{"compound": "Be₂SeS", "space_group": "I4̄2d", "system": "S-site Cl", "method": "r²SCAN with HSE06 band edges", "(1−/1+) thermodynamic transition level above the valence band edge [eV]": 3.46, "(1−/1+) thermodynamic transition level below the conduction band edge [eV]": 0.24}
{"compound": "Na₃AgO₂", "space_group": "Ibam", "system": "Na-site Mg, site 4a at 0 0 0.25", "method": "r²SCAN with HSE06 band edges", "(0/1+) thermodynamic transition level above the valence band edge [eV]": 2.08, "(0/1+) thermodynamic transition level below the conduction band edge [eV]": 0.20}
{"compound": "SrCaMgSbAs", "space_group": "Cmc2₁", "system": "Sb-site C", "method": "HSE06", "(1+/2+) thermodynamic transition level above the valence band edge [eV]": 0.11, "(1+/2+) thermodynamic transition level below the conduction band edge [eV]": 1.45, "(0/1+) thermodynamic transition level above the valence band edge [eV]": 0.20, "(0/1+) thermodynamic transition level below the conduction band edge [eV]": 1.36, "(1−/0) thermodynamic transition level above the valence band edge [eV]": 0.78, "(1−/0) thermodynamic transition level below the conduction band edge [eV]": 0.78}
{"compound": "AgCu₂PS₄", "space_group": "I4̄2m", "system": "Ag self-interstitial", "method": "HSE06", "(1−/1+) thermodynamic transition level above the valence band edge [eV]": 1.84, "(1−/1+) thermodynamic transition level below the conduction band edge [eV]": 0.69}
{"compound": "clinopyroxene magnesium metagermanate", "system": "Ge antisite on the Mg site, site 4e at 0 0.09 0.25", "method": "r²SCAN with HSE06 band edges", "remark": "further charges may be stable", "(0/2+) thermodynamic transition level above the valence band edge [eV]": 3.36, "(0/2+) thermodynamic transition level below the conduction band edge [eV]": 1.23}
{"compound": "wurtz-kesterite Ag₂CdSnS₄", "system": "Ag-site Sr, site 2a at 0 0.16 0", "method": "HSE06", "(0/1+) thermodynamic transition level above the valence band edge [eV]": 1.56, "(0/1+) thermodynamic transition level below the conduction band edge [eV]": 0.02}
{"compound": "PbUO2(SeO3)2", "space_group": "Pmc21", "system": "Cl on O's site, site 4c at 0.35 0.35 0.61", "method": "r²SCAN with HSE06 band edges", "(0/1+) thermodynamic transition level above the valence band edge [eV]": 2.54, "(0/1+) thermodynamic transition level below the conduction band edge [eV]": 1.01, "(1−/0) thermodynamic transition level above the valence band edge [eV]": 2.75, "(1−/0) thermodynamic transition level below the conduction band edge [eV]": 0.80}
{"compound": "Sc2SeS2", "space_group": "Immm", "system": "Fe on Sc's site", "method": "r²SCAN with HSE06 band edges", "(0/1+) thermodynamic transition level above the valence band edge [eV]": 0.12, "(0/1+) thermodynamic transition level below the conduction band edge [eV]": 2.00, "(1−/0) thermodynamic transition level above the valence band edge [eV]": 1.14, "(1−/0) thermodynamic transition level below the conduction band edge [eV]": 0.99}
{"compound": "MgCd₂ZnO₄", "space_group": "Imma", "system": "Zn-site Li", "method": "r²SCAN with HSE06 band edges", "remark": "further charges may be stable", "(1−/0) thermodynamic transition level above the valence band edge [eV]": 0.17, "(1−/0) thermodynamic transition level below the conduction band edge [eV]": 1.75}
{"compound": "alpha-quartz germanium dioxide", "system": "Ge-site Y", "method": "PBE0", "remark": "Y_Ge can rearrange into a lower defect; the host may rearrange around Y_Ge(+1)", "(0/1+) thermodynamic transition level above the valence band edge [eV]": 1.52}
{"compound": "CdSbS₂Cl", "space_group": "Pnma", "system": "Sb-site Sn", "method": "r²SCAN with HSE06 band edges", "remark": "further charges may be stable", "(1−/1+) thermodynamic transition level above the valence band edge [eV]": 0.89, "(1−/1+) thermodynamic transition level below the conduction band edge [eV]": 1.52}
{"compound": "TlLaGeSe4", "space_group": "Pbca", "system": "La vacancy", "method": "HSE06", "(3−/1−) thermodynamic transition level above the valence band edge [eV]": 1.02, "(3−/1−) thermodynamic transition level below the conduction band edge [eV]": 0.97}
{"compound": "Ag2Al2SeS3", "space_group": "C2", "system": "V on Al's site", "method": "HSE06", "(0/1+) thermodynamic transition level above the valence band edge [eV]": 0.38, "(0/1+) thermodynamic transition level below the conduction band edge [eV]": 2.53, "(1−/0) thermodynamic transition level above the valence band edge [eV]": 2.37, "(1−/0) thermodynamic transition level below the conduction band edge [eV]": 0.55}
{"compound": "6H-Ba₄Ta₂O₉", "space_group": "P6₃/m", "system": "Ba-site K, site 4f at 1/3 2/3 0.13", "method": "r²SCAN with HSE06 band edges", "remark": "further charges may be stable", "(1−/1+) thermodynamic transition level above the valence band edge [eV]": 1.04, "(1−/1+) thermodynamic transition level below the conduction band edge [eV]": 4.55}
{"compound": "CuAlBr₄ (copper(I) tetrabromoaluminate)", "space_group": "P4̄2c", "system": "Al-site Mg", "method": "DD-RSH-CAM", "remark": "further charges may be stable", "(1−/0) thermodynamic transition level above the valence band edge [eV]": 2.84, "(1−/0) thermodynamic transition level below the conduction band edge [eV]": 3.28}
{"compound": "HgZnS₂", "space_group": "Cm", "system": "S vacancy, site 2a at 0.44 0 0.78", "method": "DD-RSH-CAM", "(0/2+) thermodynamic transition level above the valence band edge [eV]": 1.14, "(0/2+) thermodynamic transition level below the conduction band edge [eV]": 0.77}
{"compound": "C12H16CaK2N12O16", "space_group": "C2/m", "system": "Si on N's site, site 8j at 0.1 0.27 0.59", "method": "HSE06", "remark": "further charges may be stable", "(1+/3+) thermodynamic transition level above the valence band edge [eV]": 2.04, "(1+/3+) thermodynamic transition level below the conduction band edge [eV]": 4.16, "(0/1+) thermodynamic transition level above the valence band edge [eV]": 3.75, "(0/1+) thermodynamic transition level below the conduction band edge [eV]": 2.46, "(1−/0) thermodynamic transition level above the valence band edge [eV]": 3.92, "(1−/0) thermodynamic transition level below the conduction band edge [eV]": 2.29}
{"compound": "CaGa₂P₂", "space_group": "P6₃/mmc", "system": "P-site Si", "method": "r²SCAN with HSE06 band edges", "(1−/0) thermodynamic transition level above the valence band edge [eV]": 0.01, "(1−/0) thermodynamic transition level below the conduction band edge [eV]": 0.75}
{"compound": "DyNbO4", "space_group": "I41/a", "system": "Nb on Dy's site", "method": "HSE06", "remark": "4f levels left out", "(1+/2+) thermodynamic transition level above the valence band edge [eV]": 3.32, "(1+/2+) thermodynamic transition level below the conduction band edge [eV]": 2.14, "(0/1+) thermodynamic transition level above the valence band edge [eV]": 4.11, "(0/1+) thermodynamic transition level below the conduction band edge [eV]": 1.34}
{"compound": "Cd₂SeS", "space_group": "P4̄m2", "system": "Se vacancy", "method": "HSE06", "remark": "further charges may be stable", "(0/2+) thermodynamic transition level above the valence band edge [eV]": 1.17, "(0/2+) thermodynamic transition level below the conduction band edge [eV]": 0.59}
{"compound": "amorphous Si4O5N2", "system": "Co on Si's site, mean over sites", "method": "HSE06", "remark": "this method failed its lab check in oxides; a learned potential made the glass; HSE06 spreads holes too much in silica", "(1−/0) thermodynamic transition level above the valence band edge [eV]": 1.05, "(1−/0) thermodynamic transition level below the conduction band edge [eV]": 4.40, "(2−/1−) thermodynamic transition level above the valence band edge [eV]": 3.19, "(2−/1−) thermodynamic transition level below the conduction band edge [eV]": 2.27}
{"compound": "YF₃ (yttrium fluoride)", "space_group": "P6₃/m", "system": "F-site S", "method": "HSE06", "remark": "further charges may be stable", "(2+/3+) thermodynamic transition level above the valence band edge [eV]": 2.90, "(2+/3+) thermodynamic transition level below the conduction band edge [eV]": 7.53, "(1+/2+) thermodynamic transition level above the valence band edge [eV]": 3.42, "(1+/2+) thermodynamic transition level below the conduction band edge [eV]": 7.01, "(0/1+) thermodynamic transition level above the valence band edge [eV]": 4.10, "(0/1+) thermodynamic transition level below the conduction band edge [eV]": 6.33}
{"compound": "monoclinic zirconia", "space_group": "P2₁/c", "system": "complex of Zr-site Hf and O-site C", "method": "HSE06", "remark": "C_O–Hf_Zr(+6) may not be converged", "(4+/6+) thermodynamic transition level above the valence band edge [eV]": 2.51, "(4+/6+) thermodynamic transition level below the conduction band edge [eV]": 2.70}
{"compound": "Rb₂PdF₆", "space_group": "Fm3̄m", "system": "Li interstitial defect", "method": "HSE06", "remark": "further charges may be stable", "(0/1+) thermodynamic transition level above the valence band edge [eV]": 3.50, "(0/1+) thermodynamic transition level below the conduction band edge [eV]": 1.11}
{"compound": "Na₃Tm₂InSe₆", "space_group": "C2/m", "system": "H interstitial defect", "method": "r²SCAN+rVV10 with HSE06 band edges", "remark": "4f levels left out", "(1−/1+) thermodynamic transition level above the valence band edge [eV]": 1.62, "(1−/1+) thermodynamic transition level below the conduction band edge [eV]": 0.59}
{"compound": "monoclinic hafnium oxide", "space_group": "P2₁/c", "system": "complex of Hf-site W and Hf-site Ca", "method": "HSE06", "remark": "the host may rearrange around Ca_Hf–W_Hf(+2)", "(0/2+) thermodynamic transition level above the valence band edge [eV]": 0.75, "(0/2+) thermodynamic transition level below the conduction band edge [eV]": 4.94}
{"compound": "YWN₃", "space_group": "C2/c", "system": "N vacancy, site 8f at 0.13 0.24 0.15", "method": "HSE06", "remark": "further charges may be stable", "(1+/2+) thermodynamic transition level above the valence band edge [eV]": 0.93, "(1+/2+) thermodynamic transition level below the conduction band edge [eV]": 2.45, "(0/1+) thermodynamic transition level above the valence band edge [eV]": 2.62, "(0/1+) thermodynamic transition level below the conduction band edge [eV]": 0.75}
{"compound": "Ba₃SrO₄", "space_group": "Cmmm", "system": "Ba self-interstitial", "method": "DD-RSH-CAM", "remark": "further charges may be stable", "(1+/2+) thermodynamic transition level above the valence band edge [eV]": 4.72, "(1+/2+) thermodynamic transition level below the conduction band edge [eV]": 0.00, "(0/1+) thermodynamic transition level above the valence band edge [eV]": 4.72, "(0/1+) thermodynamic transition level below the conduction band edge [eV]": 0.00}
{"compound": "ZnGa₂SiAs₄", "space_group": "I4̄2m", "system": "Zn-site Li", "method": "DD-RSH-CAM", "(1−/0) thermodynamic transition level above the valence band edge [eV]": 0.02, "(1−/0) thermodynamic transition level below the conduction band edge [eV]": 1.77}
{"compound": "HfSiO₄ (hafnium silicate)", "space_group": "I4₁/amd", "system": "complex of a Si vacancy and O-site F", "method": "r2SCAN", "remark": "F_O–v_Si(+1) can rearrange into a lower defect; the host may rearrange around F_O–v_Si(+1); the host may rearrange around F_O–v_Si(0); F_O–v_Si can rearrange into a lower defect", "(0/1+) thermodynamic transition level above the valence band edge [eV]": 1.09}
{"compound": "monoclinic Cu₂SiS₃", "space_group": "Cc", "system": "S-site F, site 4a at 0.38 0.24 0.62", "method": "r²SCAN with HSE06 band edges", "(1−/1+) thermodynamic transition level above the valence band edge [eV]": 1.30, "(1−/1+) thermodynamic transition level below the conduction band edge [eV]": 1.15}
{"compound": "corundum-type indium oxide", "space_group": "R3̄c", "system": "In-site Zr", "method": "r²SCAN with HSE06 band edges", "remark": "Its formation energy is below zero at every Fermi level, so either the crystal takes up this defect in bulk, or a competing phase that would limit it isn't listed", "(0/1+) thermodynamic transition level above the valence band edge [eV]": 2.72, "(0/1+) thermodynamic transition level below the conduction band edge [eV]": 0.02}